Computed values

LiNbO3-type ZnGeO3 (R3c), -2.4% biaxial strain in the (11-20) plane by rigid-ion Morse (force field) => energy relative to the unstrained cell 16.31 meV/atom, mean in-plane stress, positive in tension -11.93 GPa